Task: estimate the r2SCAN meta-GGA result for perovskite TbVO<sub>3</sub> (space group #62) (remark: not an altermagnet, but too close in energy to one to be ranked).
Answer: maximum spin polarization of the current over all directions 0.00 %, max. AM spin splitting 0.00 eV and mean altermagnetic band splitting 0.000 eV

Task: estimate the r2SCAN meta-GGA result for BaSm<sub>2</sub>CuO<sub>5</sub> (space group #127).
Answer: maximum spin polarization of the current over all directions 0.00 %, max. AM spin splitting 0.00 eV, mean altermagnetic band splitting 0.000 eV and stabilization energy of the best altermagnetic state over the best non-altermagnetic state -1.8 meV per magnetic atom

Q: What does r2SCAN meta-GGA give for Cu<sub>2</sub>SiO<sub>4</sub> (space group #121)?
A: The maximum spin polarization of the current over all directions is 0.00 %, the max. AM spin splitting is 0.00 eV, the mean altermagnetic band splitting is 0.000 eV and the stabilization energy of the best altermagnetic state over the best non-altermagnetic state is -18.1 meV per magnetic atom.

Q: What does r²SCAN+U give for SrV<sub>4</sub>O<sub>8</sub> (space group #14) (remark: not an altermagnet)?
A: The maximum spin polarization of the current over all directions is 0.00 %, the max. AM spin splitting is 0.00 eV and the mean altermagnetic band splitting is 0.000 eV.